Simulation summary

## Pd2Au3CuSn6 [C2/m], (110) surface, 8.2 Å film
r²SCAN results
surface energy γ: 0.87 J m⁻²

## indium selenide (In2Se5) [I4/m, #87]
PBEsol results
hole eff. mass (directional harmonic avg.): 0.512 m₀
Voigt–Reuss–Hill shear modulus: 16.46 GPa
isotropic Young's modulus in the Voigt–Reuss–Hill (VRH) scheme: 40.04 GPa
C11: 49.59 GPa
C12: -0.59 GPa
C13: 11.34 GPa

## wurtzite cadmium monosulfide [P63mc, #186], p-type transport
PBEsol on HSE06 bands with spin–orbit coupling results
maximum phonon energy: 37 meV

## Hf-Zr-Ta-Co compound Hf2ZrTaCo8 [R3m, #160]
r²SCAN results
shear modulus G: 85.1 GPa
modulus of elasticity: 222 GPa
Poisson's ratio: 0.31
theoretical density: 11.3 g/cm³
hydrostatic bulk modulus: 191 GPa
elastic anisotropy index Aᵁ: 0.14

## bismuth rhodium sulfide (BiRhS) [P213, #198], (110) facet, outermost layer S, subsurface Rh, from the bulk band edges
HSE06 results
E_vac − E_VBM: 5.14 eV

## SrTiO3 [P4mm]
PBEsol results
formation energy from the elements: -3.28 eV per atom
experimental value: SrTiO3 (Pm-3m): formation enthalpy = -1672.4 kJ/mol (298 K)

## La2TeF4 [R-3m]
r²SCAN results
La–F nearest-neighbor distance: 2.42 angstrom
La–Te nearest-neighbor distance: 3.38 angstrom

## HfFe6Ga6 [Immm], neutral Ga vacancy (site 1 of 3), 26-atom cell, from the pure elements
HSE06 results
remark: doubtful: it includes the strain energy of another functional's geometry
formation energy: 2.04 eV

## indium gallium nitride (InGa3N4) [P3m1, #156], temperature: 600 K
r²SCAN results
3rd-order/2nd-order force ratio in percent for thermal displacements with classical statistics: 21
percentage contribution of four-phonon processes to the scattering of heat-carrying phonons: 13
percentage of lattice thermal conductivity from wave-like tunnelling: 0.00

## gallium aluminum antimonide (GaAl4Sb5) [Imm2, #44], aluminum-site vacancy (V_Al), 4d site at (0, 0.4, 0.0), at the chemical potential limit giving the lowest defect formation energy
r2SCAN+rVV10 with HSE06 band edges results
remark: further charges may be stable
formation energy in the +1 charge state with the Fermi level at the valence band maximum: 2.19 eV
formation energy in the 0 charge state with the Fermi level at the valence band maximum: 2.64 eV
formation energy in the -1 charge state with the Fermi level at the valence band maximum: 2.87 eV
formation energy in the -2 charge state with the Fermi level at the valence band maximum: 3.62 eV
formation energy in the -3 charge state with the Fermi level at the valence band maximum: 4.46 eV

## Sc-Au compound Sc3Au [Pnma, #62]
r²SCAN results
bare plasma frequency ωpl: 1.05 eV
vF,rms: 2.02 ×10⁵ m/s
ρλ: 97.2 ×10⁻¹⁶ Ω m²
smallest principal plasma frequency: 0.92 eV
largest principal value of ωp: 1.24 eV
ρλ product along the best axis: 70.8 ×10⁻¹⁶ Ω m²

## ScCN2F [Cmcm, #63]
PBEsol results
theoretical density: 3.337 g/cm³
mean nearest-neighbour (NN) spacing: 1.562 angstrom
lattice parameter a: 3.134 angstrom
b: 9.075 angstrom
lattice parameter c: 7.278 angstrom
mean bond length between the Sc site and its 9 nearest neighbours: 2.396 angstrom

## As2Se2S [R-3m]
HSE06 with spin–orbit coupling results
undoped Seebeck coefficient at 600 K in the density-of-states scattering model: -635 μV K⁻¹
undoped Seebeck coefficient at 900 K in the density-of-states scattering model: -418 μV K⁻¹

## rubidium sodium molybdenum oxide (RbNaMo3O10) [Pnma, #62]
r2SCAN shifted to the HSE06 gap results
refractive index along the a axis at 589 nm: 2.10
refractive index nb at 589 nm: 2.07
c-axis refractive index at 589 nm: 2.07

## alpha-Ta2C [P-3m1]
r²SCAN results
formation energy from the elements: -0.70 eV per atom
experimental value: formation enthalpy = -202.92 kJ/mol (298 K)

## InAl2P2Bi [Cm, #8]
PBEsol results
Voigt–Reuss–Hill shear modulus: 32.26 GPa
isotropic Young's modulus in the Voigt–Reuss–Hill (VRH) scheme: 82.74 GPa
Poisson's ratio (Hill): 0.282
isotropic aggregate VP: 4.700 km/s
aggregate shear-wave velocity VS: 2.588 km/s

## CdGePSb [P1], P1 order with 58% unlike pairs
r²SCAN results
theoretical density: 5.239 g/cm³
mean nearest-neighbour (NN) spacing: 2.482 angstrom
lattice parameter a: 7.203 angstrom
b: 7.208 angstrom
lattice parameter c: 8.609 angstrom

## Li2Mn3O7 [P-1]
r2SCAN+U results
me*: 1.90 m₀

## monoclinic barium bismuth oxide [C2/m, #12]
r2SCAN with HSE06 band edges results
Fermi-level limit for hole doping measured upward from the top of the valence band: 0.45 eV

## NpSe4Cl6 [P-1, #2]
r2SCAN+rVV10 results
n(Np 6d) per atom summed over filled states: 2.1
n(Np 5f) per atom summed over filled states: 3.8
Np 5f-band center vs. VBM (occupied states): -0.70 eV
n(Se 4p) per atom summed over filled states: 3.6
n(Cl 3p) per atom summed over filled states: 5.4
Cl 3p-band center vs. VBM (occupied states): -2.23 eV

## barium cobalt tantalum oxide (Ba2CoTaO6) [Immm, #71]
r2SCAN+U results
formation energy from the elements: -2.83 eV per atom

## RuIrCo [Pmm2]
TPSS results
total magnetic moment per atom: 0.39 Bohr magnetons per atom

## Ag2In2Se3S [C2, #5], p-type transport
r2SCAN with spin–orbit coupling results
remark: The undoped crystal's own electrons and holes change the coefficient by 10 μV/K or more up to 10¹⁸ per cm³ at 600 K and up to 10¹⁹ at 900 K, and the second set's often at heavier doping and lower temperature too. Those values, of which some even have their sign reversed, hang on the gap, and on giving electrons and holes the same relaxation time. r2SCAN usually makes a gap too narrow. HSE06 gives these bands a gap of 1.15 eV
maximum power factor divided by relaxation time at 300 K: 8.3 ×10¹⁰ W/(m K² s)
maximum power factor divided by relaxation time at 600 K: 26 ×10¹⁰ W/(m K² s)
maximum power factor divided by relaxation time at 900 K: 41 ×10¹⁰ W/(m K² s)

## B2PAs [P-4m2, #115], (100) in-plane biaxial strain of +1.5%, no out-of-plane cell relaxation
PBEsol results
E(ε) − E(0): 7.022 meV per atom
avg. in-plane stress (+ = tension): 5.813 GPa